Simulation summary

- BiSbTeSe2 (space group R3m): r2SCAN+D4 total magnetic moment 0.00 μB per formula unit
- CuAl (space group #198): DFT (r2SCAN) total magnetic moment 0.00 μB per formula unit